DFT results

According to PBEsol, MgTi2CdC (P3m1) has a unit cell volume (5 atoms) of 79.60 Å³ and a volume per atom of 15.92 Å³. According to r2SCAN, Mn7Fe2Sb8 (P3m1, no. 156) has a conventional cell volume of 348.5 Å³, a number of atoms in the cell of 17 and a volume per atom of 20.50 Å³.